DFT results

r²SCAN+rVV10 run on silicon diselenide (SiSe₂) in I-42d finished: unit cell volume (Z = 4) = 306.8 Å³, volume per atom = 25.57 Å³
HSE12s+SOC run on YSc₅N₆ in P-3m1 finished: volume of the conventional unit cell = 141.3 Å³, number of atoms in the cell = 12
B3LYP run on K4PdP2S8 in P-1 finished: volume of the conventional unit cell = 438.4 Å³, number of atoms in the cell = 15
r²SCAN run on La₂ZnSb₄ in P-4m2 finished: conventional cell volume (Z = 1) = 202.4 Å³